| crystal | symmetry | theory | remark | result |
|---|---|---|---|---|
| Hg2ReF6 | P-31m | r2SCAN+rVV10 | - | total magnetic moment per formula unit 0.00 μB |
| Cu2O | Pn-3m | r2SCAN+U | - | net moment 0.00 μB/formula unit |
| ZnMnF4 | P4/mmm | r2SCAN+rVV10 | another spin order may be lower | total spin moment 5.00 μB per formula unit |
| LiLa2Pt3 | R-3m | PBE | - | net moment per formula unit 0.00 μB |
| Al2B3O6N | R3m | r2SCAN | - | magnetic moment 0.00 μB per formula unit |
| MgNiW4N8 | P2/m | r2SCAN | - | magnetic moment 0.00 μB/formula unit |
| BaMg2RhH8 | P-3m1 | r2SCAN+rVV10 | - | magnetic moment 0.00 μB per formula unit |
| K2NaAlO3 | C2/m | r2SCAN | - | magnetic moment 0.00 μB/formula unit |